Simulation summary

Cr₂AlC(101̄0) with a Ti₄O₅(100) overlayer was studied in r²SCAN+rVV10, where its ideal work of separation (W_sep) equals 1.87 J/m^2, its d_min (film–substrate) equals 2.09 angstrom and its ΔΦ (Ti₄O₅ relative to Cr₂AlC) equals -1.67 eV.
Within PBEsol+DMFT at 600 K with a fixed double counting, paramagnetic, Y₂Mn₃Ni (space group R3̄m, rhombohedral) (double counting: fixed, bands: pbesol, kelvin: 600) is found to have a DMFT spectral gap in the paramagnetic state of 0.0 eV, a DMFT mass enhancement 1/Z of 1.70, a DMFT-calculated electronic heat capacity coefficient per f.u. of 29.0 mJ/(mol K²), a maximum persistent local moment μ_loc (one Cartesian component, paramagnetic DMFT) of 0.80 μ_B and a largest equal-time local moment along one axis in DMFT of 2.17 μ_B.
Within r²SCAN, from the Fermi surface, Ta₂O₃N (space group Pn3̄m, cubic) is found to have an average Drude plasma frequency of 2.64 eV.
the beta-Ga₂Se₃ (100) surface was studied in r²SCAN+rVV10 (remark: may be polar), where its surface energy per unit area equals 0.62 J/m^2.
SrPt₄Ga₂ (space group P4₂/mnm, tetragonal) was studied in r2SCAN, where its nearest-neighbour bond length d(Pt–Ga) equals 2.55 angstrom and its nearest-neighbour bond length d(Sr–Ga) equals 3.05 angstrom.
Within r2SCAN, YMgSi₂ (space group Pnma, orthorhombic) is found to have a ΔHf of -0.47 eV/atom.
a-GaAsTe (atomic ratio Ga:As:Te = 17:50:33) was studied in r²SCAN+rVV10 (remark: a learned potential made the glass; this method failed its lab check; its conductivities tend to be low), where its Allen-Feldman thermal conductivity at 600 K equals 0.153 W m⁻¹ K⁻¹.
BiTeSe (space group C2/m, monoclinic) was studied in r²SCAN+rVV10, where its average Bader volume of Bi equals 25.8 Å³, its average Bader volume of Te equals 36.3 Å³ and its average Bader volume of Se equals 31.1 Å³.
Within HSE06, K₃In₂Br₅ (space group I4/mmm, tetragonal) is found to have a theoretical lowest direct band-gap energy E_dir of 2.517 eV.
Within r2SCAN, MgTiAuAg (space group F4̄3m, cubic) is found to have an average DOS within approximately ±0.2 eV of the Fermi level of 0.566 states/eV per atom, a ⟨vF⟩ of 3.940 10⁵ m/s, a Drude ħω_p (rms average over x, y and z) of 3.709 eV and an orientationally averaged ρλ figure of merit of 15.43 10⁻¹⁶ Ω m².
Ca5CuZn4 (space group P4/mmm) was studied in r2SCAN, where its density of electronic states at εF equals 0.66 per eV per atom.
Within OFR2, CuClI (space group P1̄, triclinic) is found to have an average DOS within approximately ±0.2 eV of the Fermi level of 0.586 states/eV per atom.
Within rev-vdW-DF2, CsCl-type VRu (biaxially strained by +3% in the (110) plane) is found to have an average DOS within approximately ±0.2 eV of the Fermi level of 1.844 states/eV per atom, a ⟨vF⟩ of 2.742 10⁵ m/s, an energy difference ΔE with respect to the unstrained lattice of 26.03 meV atom⁻¹ and an average in-plane normal stress (+ tensile, − compressive) of 9.471 GPa.
Within r2SCAN, Ta₂PdS₅ (space group C2/m, monoclinic) is found to have a N(EF) including spin-orbit coupling of 0.31 per eV per atom.
K₃NaN₄Cl₂ (space group Cm, monoclinic) was studied in r2SCAN, where its wavenumber of the lowest-lying optical phonon at the Brillouin zone centre (negative if imaginary) equals 70.39 cm⁻¹.
Rb₂PdAuF₆ (space group Fm3̄m, cubic) was studied in r2SCAN, where its ΔHf equals -1.95 eV/atom.